DFT results

CuSe3TlZr (Cmcm, No. 63) / r²SCAN / total spin moment: 0.00 μB/formula unit
ScIr2B2 (I4/mmm) / r²SCAN / total spin moment: 0.00 μB/formula unit
BiC2PbZr3 (P2/m, No. 10) / r²SCAN / total spin moment: 0.00 μB/formula unit
Cd2Se4Sn (I-4, No. 82) / r²SCAN+rVV10 / total spin moment: 0.00 μB/formula unit
C2ONSF (Pnma) / r²SCAN+D4 / total spin moment: 0.00 μB/formula unit
Ac5Sb4Te (Immm, No. 71) / r²SCAN+rVV10 / total spin moment: 0.00 μB/formula unit
MnZn (P4/mmm, No. 123) / r²SCAN+SOC (remark: another spin order may be lower) / total spin moment: 3.71 μB/formula unit
Y5Ge2Te2 (Cmce) / r²SCAN+rVV10 (remark: the magnetic order is undecided) / total spin moment: 0.56 μB/formula unit
PdF2 (Fd-3m) / GGA-PBE / total spin moment: 0.00 μB/formula unit
langasite-type Ga3O14Si2Sr3Ta / r²SCAN / total spin moment: 0.00 μB/formula unit
Sr2Au3As (Imm2) / r²SCAN+rVV10 / total spin moment: 0.00 μB/formula unit
Fe2MnNi12Pd (R-3m, No. 166) / GGA-PBEsol (remark: another spin order may be lower) / total spin moment: 16.00 μB/formula unit